Computed values

Compound	Space group	Functional	Result
zincblende manganese selenide	F-43m	r2SCAN	volume of the conventional unit cell 199.2 Å³; number of atoms in the cell 8; volume per atom 24.90 Å³
Mn2AlSi	Immm	r2SCAN	unit cell volume 98.92 Å³; number of atoms in the cell 8
LaScIn2O6	R-3	SevenNet-l3i5+D3(BJ) (machine-learned potential)	volume of the conventional unit cell (hexagonal axes) 455.7 Å³; number of atoms in the cell 30
Li7Nb12N24	P-1	PBEsol	conventional cell volume (Z = 1) 509.4 Å³; volume per atom 11.85 Å³
CdRh2In	Fm-3m	rMS-RPBEl	unit cell volume 262.5 Å³; number of formula units Z 4; volume per atom 16.41 Å³
SrCa3Hf2Sn2O12	P-4	MACE-MPA-0 (machine-learned potential)	unit cell volume 265.3 Å³; number of formula units Z 1; volume per atom 13.27 Å³
Sc3InN4	Pmmm	PET-MAD-S 1.6+D3(BJ) (machine-learned potential)	conventional cell volume 91.97 Å³; number of atoms in the cell 8; volume per atom 11.50 Å³
Ba4AsTe2Br	I4/mmm	PBEsol	cell volume (16 atoms) 634.4 Å³
K3LaCe2S6	C2/m	r2SCAN+rVV10	unit cell volume (Z = 2) 676.6 Å³
MgCd2PbSSe3	Pm	optB88-vdW	conventional cell volume (Z = 1) 231.1 Å³
Ag3MgAl3S7	R3	r2SCAN	cell volume V (hexagonal axes, 42 atoms) 905.5 Å³
Na3LuF6	P-1	r2SCAN	unit cell volume 267.2 Å³; number of formula units Z 2
Cu2CdGeS3Te	Cm	PBEsol	volume of the conventional unit cell 341.4 Å³; number of atoms in the cell 16
Sr3As4	Fdd2	r2SCAN+rVV10	unit cell volume (56 atoms) 1584 Å³
ZrSeS2	Pm	HSE06+D3	conventional cell volume (Z = 2) 164.3 Å³; volume per atom 20.54 Å³
VCr2Ta3C6	P3	revPBE	unit-cell volume (12 atoms) 131.3 Å³